At the PBEsol+SOC level, intermetallic Co₂PtNi₈ [#12] shows a magnetic moment of 8.65 μB per formula unit. At the r2SCAN level, intermetallic WNi₃Pt₄ [#139] shows a magnetic moment of 0.00 μB per formula unit.